{"formula": "CeCa2N2", "sg": "R-3m", "xc": "r²SCAN+rVV10", "interband imaginary permittivity ε″ at 0.5 eV": 12, "interband imaginary permittivity ε″ at 0.75 eV": 4.7, "interband imaginary permittivity ε″ at 1 eV": 3.2, "interband imaginary permittivity ε″ at 1.25 eV": 3.0, "interband imaginary permittivity ε″ at 1.5 eV": 2.1, "interband imaginary permittivity ε″ at 2 eV": 3.0}
{"formula": "SnRuSi2As5", "sg": "Pbca", "xc": "r²SCAN+rVV10", "formation enthalpy [eV per atom]": -0.1}
{"formula": "Sn2GePb5", "sg": "Pm", "case": "(001) in-plane biaxial strain of +4.5%, no out-of-plane cell relaxation", "xc": "DFT (PBEsol)", "wavenumber of the lowest-lying optical phonon at the Brillouin zone centre (negative if imaginary) [cm-1]": 19.00}
{"formula": "PNF2", "sg": "Cmc21", "case": "F antisite on the N site (FN)", "xc": "r²SCAN+rVV10 with HSE06 band edges", "remark": "further charges may be stable", "unpaired-electron count n_unp at a net charge of +1": 1, "unpaired-electron count n_unp at a net charge of 0": 0.00}
{"formula": "BaLaPt8B2", "sg": "P6/mmm", "xc": "DFT (r2SCAN)", "shortest Pt–B bond length [Å]": 2.20, "shortest Pt–Pt distance [Å]": 2.79, "shortest La–Pt bond length [Å]": 3.17, "shortest Ba–Pt bond length [Å]": 3.22}
{"formula": "Pd2AgSb", "sg": "P4/mmm", "xc": "hybrid DFT (HSE06)", "compression modulus [GPa]": 126}
{"formula": "R-3m Ba2NF(0001) on P-3m1 CaMg2Sb2(0001)", "xc": "r²SCAN+rVV10 with HSE06 band edges", "VBO (film − the substrate) [eV]": -0.30, "CBO (film − the substrate) [eV]": 0.36}
{"formula": "Na3AlF6", "sg": "P21/c", "xc": "DFT (PBE)", "formation enthalpy [eV per atom]": -3.1, "lab value": "formation enthalpy = -3305.4 kJ/mol, or -3.4258 eV/atom (298 K)"}
{"formula": "CdYLa8", "sg": "P4/m", "xc": "DFT (r2SCAN)", "mass density [g/cm^3]": 6.21, "cohesive energy per atom [eV per atom]": 3.70, "DOS(EF) [per eV per atom]": 1.20}
{"formula": "In3Te", "sg": "Pmmn", "xc": "r²SCAN+rVV10", "average Bader volume per In atom [Å3]": 25.8, "average Bader volume per Te atom [Å3]": 35.4}
{"formula": "P4/mmm MnPt(001) on I-42m Ag2ZnSnS4(001)", "xc": "r²SCAN+rVV10", "shortest interfacial contact distance [Å]": 2.47, "interface dipole potential [eV]": 0.70}
{"formula": "MoIn6O12", "sg": "R-3", "case": "hole-type charge carriers", "xc": "HSE06 with spin–orbit coupling", "remark": "The holes are so heavy that they may hop rather than move in bands, which the calculation assumes", "Seebeck coefficient α for a doping density of 1e+18/cm³ at 900 K [μV K⁻¹]": 916, "Seebeck coefficient α for a doping density of 1e+19/cm³ at 900 K [μV K⁻¹]": 718, "Seebeck coefficient α for a doping density of 1e+20/cm³ at 900 K [μV K⁻¹]": 520, "Seebeck coefficient α for a doping density of 1e+21/cm³ at 900 K [μV K⁻¹]": 323}